1. amorphous Sn/Zn-doped In$_2$O$_3$ (9 cation % Sn and 7 cation % Zn): r2SCAN with HSE06's shift (remark: a learned potential made the glass) refractive index at 633 nm 2.161